Simulation summary

Formula & Symmetry & Method & Result \\
\hline
C12H36Cl3CrO6S6 & R-3 & r2SCAN+rVV10 & elastic constant (C15) 0.6 GPa \\
CrGa2Sb2 & #72 & r2SCAN meta-GGA & elastic constant (C11) 166 GPa; elastic constant (C12) 40.8 GPa; elastic constant (C13) 24.5 GPa; elastic constant (C22) 165 GPa; elastic constant (C23) 23.5 GPa; elastic constant (C33) 180 GPa \\